Compound & Symmetry & Theory & Result \\
\hline
trigonal LiAgNpCl6 & P-31c, no. 163 & r2SCAN+U & field gradient Vzz (Cl) 5.98 ×10²¹ V/m²; field gradient's asymmetry (Cl) 0.94; quadrupole coupling size (Cl) 11.8 MHz; highest NQR line (Cl) 6.73 MHz \\
C24H24O2S6 & P-1 & r2SCAN+rVV10 & hole mass (along a) 0.45 m_e; hole mass (at 13° from c) 20 m_e; hole mass (at 7° from the normal to the ac plane) 49 m_e \\
orthorhombic YCo2AsN & Cmcm, no. 63 & r2SCAN & states at the Fermi level 0.52 per eV per atom \\
hexagonal GeNb2MoS6 & P6_3/mcm, no. 193 & r2SCAN+rVV10 & volume 19 Å³ per atom \\